Simulation summary

We ran DFT (PBE) on CsCl-type CeTe and found that its total spin moment is 1.79 μB/formula unit. When TlBaBiTeO6 (space group P4/nmm) is calculated with r2SCAN+rVV10, the total spin moment is 0.00 μB/formula unit. We ran DFT (PBEsol) on Ti2Co4GeAl (space group P4/mmm, No. 123) (remark: another spin order may be lower) and found that its total spin moment is 2.03 μB/formula unit. When FeRu4Ir3 intermetallic (space group Pmn21, No. 31) is calculated with r2SCAN meta-GGA, the total spin moment is 0.00 μB/formula unit. We ran r2SCAN+rVV10 on Cu2MnTe2 (space group R-3m) and found that its total spin moment is 0.00 μB/formula unit. When CoRu (space group Pmma) is calculated with r2SCAN meta-GGA, the total spin moment is 0.00 μB/formula unit. When SnF3 (tin fluoride) (space group R-3, No. 148) is calculated with r2SCAN meta-GGA, the total spin moment is 0.00 μB/formula unit. When Ag23Hg(AsO4)7(SO4) (space group C2) is calculated with HSE06 hybrid DFT, the total spin moment is 0.00 μB/formula unit.